DFT results

TaFeO4 [Cmmm] was studied in a learned potential, harmonic, at constant volume, on a structure that the potential relaxed and DFT didn't, where its harmonic phonon heat capacity at 298 K calculated with a machine-learned potential equals 112.8 J/(mol K).

RhCoLaP2 [I-4m2] was studied in r2SCAN meta-GGA, where its energy above the convex hull equals 43 meV atom⁻¹, its atomisation energy per atom equals 5.25 eV per atom, its density of states at the Fermi level equals 0.49 per eV per atom, its γ_bare equals 5.75 mJ/(mol K²) and its ρ_calc equals 7.04 g cm⁻³.

Within PBEsol+DMFT, ordered V2NbMo0.5W0.5Te8 [Amm2] is found to have a Sommerfeld coefficient γ of 56.21 mJ/(mol K²).

Ga12CoU4 [Im-3m] was studied in r2SCAN meta-GGA, where its constant-volume heat capacity (Cv, 50 K) equals 146 J/(mol K), its constant-volume heat capacity (Cv, 100 K) equals 304 J/(mol K), its constant-volume heat capacity (Cv, 200 K) equals 388 J/(mol K), its constant-volume heat capacity (Cv, 298 K) equals 406 J/(mol K), its constant-volume heat capacity (Cv, 600 K) equals 420 J/(mol K) and its constant-volume heat capacity (Cv, 1000 K) equals 423 J/(mol K).

Within r2SCAN meta-GGA, HfCa2O4 [Pbca] is found to have a phonon entropy at 50 K of 8.4 J/(mol K), a phonon entropy at 100 K of 35.0 J/(mol K), a phonon entropy at 200 K of 95.9 J/(mol K), a phonon entropy at 298 K of 147.7 J/(mol K), a phonon entropy at 600 K of 255.5 J/(mol K) and a phonon entropy at 1000 K of 341.6 J/(mol K).

Within r2SCAN meta-GGA, BiIrS [P213] is found to have a lowest optical-branch frequency at the BZ center (negative for an imaginary mode) of 84.79 cm^-1, a mean coefficient of linear thermal expansion at T = 300 K of 7.365 10⁻⁶/K, a mode-averaged Grüneisen parameter at T = 300 K of 1.572, an isobaric heat capacity Cp at T = 300 K of 69.90 J/(mol K) and an entropy at 298.15 K of 95.58 J/(mol K).

Y2AgZnAs2O2 [P-4m2] was studied in r2SCAN meta-GGA, where its constant-volume heat capacity (Cv, 50 K) equals 59.2 J/(mol K), its constant-volume heat capacity (Cv, 100 K) equals 113.6 J/(mol K), its constant-volume heat capacity (Cv, 200 K) equals 160.8 J/(mol K), its constant-volume heat capacity (Cv, 298 K) equals 178.4 J/(mol K), its constant-volume heat capacity (Cv, 600 K) equals 193.6 J/(mol K) and its constant-volume heat capacity (Cv, 1000 K) equals 197.6 J/(mol K).

TaTi2Sb [P4/mmm] was studied in r2SCAN meta-GGA, where its lowest optical-branch frequency at the BZ center (negative for an imaginary mode) equals 125.2 cm^-1, its mean coefficient of linear thermal expansion at T = 300 K equals 8.374 10⁻⁶/K, its linear thermal expansion coefficient perpendicular to the c axis at 300 K equals 8.650 10⁻⁶/K, its linear expansion coefficient α∥c at 300 K equals 7.823 10⁻⁶/K, its mode-averaged Grüneisen parameter at T = 300 K equals 1.667 and its isobaric heat capacity Cp at T = 300 K equals 96.48 J/(mol K).

Ti3PbO7 [P21/m] was studied in r2SCAN meta-GGA, where its average atomic volume at 300 K equals 12.32 Å3/atom, its density at 300 K equals 5.67 g cm⁻³, its static bulk modulus B0 equals 147 GPa, its volumetric elastic modulus at 0 K equals 143 GPa, its volumetric elastic modulus at 300 K equals 140 GPa and its isobaric heat capacity at 300 K equals 214 J/(mol K). Measurements on Ti3PbO7 (P21/m) find a density of 5790 kg/m³, or 5.79 g/cm³ (monoclinic).

In2Pd4MgLa [R-3m] was studied in r2SCAN meta-GGA, where its energy above the convex hull equals 44 meV atom⁻¹, its atomisation energy per atom equals 4.09 eV per atom, its density of states at the Fermi level equals 0.45 per eV per atom, its γ_bare equals 8.48 mJ/(mol K²) and its ρ_calc equals 8.69 g cm⁻³.

Hf2TaAlC4 [Pmmm] was studied in DFT (PBEsol), where its lowest optical-branch frequency at the BZ center (negative for an imaginary mode) equals 71.27 cm^-1, its mean coefficient of linear thermal expansion at T = 300 K equals 7.361 10⁻⁶/K, its mode-averaged Grüneisen parameter at T = 300 K equals 2.023, its isobaric heat capacity Cp at T = 300 K equals 152.00 J/(mol K) and its entropy at 298.15 K equals 154.24 J/(mol K).

GaZn2BaP [I4mm] was studied in r2SCAN meta-GGA, where its energy above the convex hull equals 109 meV atom⁻¹, its atomisation energy per atom equals 2.78 eV per atom, its density of states at the Fermi level equals 0.16 per eV per atom, its γ_bare equals 1.90 mJ/(mol K²) and its ρ_calc equals 5.86 g cm⁻³.